compound, symmetry, system, theory, remark, result
ordered BaTe0.75Se0.25, "Cmmm, no. 65", evaluated at temperature T = 600 K, r2SCAN+rVV10, -, frequency below which heat is carried (50%) 41 cm-1; frequency below which heat is carried (90%) 78 cm-1
Ti3GeO8, "C222, no. 21", evaluated at temperature T = 300 K, DFT (r2SCAN), -, median free path (heat carriers) 41 nm; median speed (heat carriers) 3.8 km/s; median lifetime (heat carriers) 8.7 ps
magnesium aluminum tin oxide MgAl2SnO6, "P-3m1, no. 164", -, SOGGA11, doubtful, mean electronic relative permittivity 3.365; long-wavelength refractive index (mean over directions) 1.834
Ag-In-Sn compound Ag15InSn4, "P4/mmm, no. 123", -, DFT (r2SCAN), -, formation energy 0.03 eV per atom
NaMgF3(010) on a Sr2TiO4(001) substrate, -, -, r2SCAN+rVV10, -, work of separation 2.04 J/m²; shortest distance across 1.99 Å; interface dipole 0.992 eV
Au4Se4BrCl3, P1, -, HSE06+D3(BJ), -, bulk modulus 25 GPa
Sr-Pt-Ag-In compound Sr2PtAgIn4, "Amm2, no. 38", -, DFT (r2SCAN), -, field gradient Vzz (Ag) 4.02 ×10²¹ V/m²; field gradient's asymmetry (Ag) 0.26
Li2TaNbO6, R3, at 300 K, DFT (r2SCAN), -, cubic forces at classical thermal displacements percent of harmonic 16; four phonon percent of heat carrying phonons scattering 6; tunnelling percent of conductivity 9
ordered Hf0.5Ti0.5O2, "I4_1/a, no. 88", oxygen vacancy (V(O)), r2SCAN with HSE06 band edges, further charges may be stable, zero phonon line (hole capture at charge +1) 3.48 eV; relaxation energy (hole capture at charge +1) 1.32 eV; mean phonon energy (hole capture at charge +1) 52 meV; classical barrier to nonradiative capture (hole capture at charge +1) 0.88 eV; emission peak if radiative (hole capture at charge +1) 2.16 eV; emission width at 300 K (hole capture at charge +1) 0.71 eV
C4H8Li2O8, P-1, electrons, r2SCAN with spin–orbit coupling, "The electrons are so heavy that they may hop rather than move in bands, which the calculation assumes", Seebeck coefficient at 600 K (doping 1e+18 per cm³) -726 μV/K; Seebeck coefficient at 600 K (doping 1e+19 per cm³) -528 μV/K; Seebeck coefficient at 600 K (doping 1e+20 per cm³) -328 μV/K; Seebeck coefficient at 600 K (doping 1e+21 per cm³) -121 μV/K
manganese plutonium sulfide Mn2Pu5S12, "C2/m, no. 12", -, DFT (r2SCAN), -, states at Fermi level with spin-orbit coupling 0.70 per eV per atom
B7NP6, "I-4m2, no. 119", -, DFT-PBEsol, -, elastic constant C13 91.06 GPa; elastic constant C33 369.9 GPa; elastic constant C44 124.2 GPa; Poisson's ratio (Hill average) 0.190; Vickers hardness (empirical estimate) 21.50 GPa; longitudinal speed of sound in a polycrystal 11.04 km/s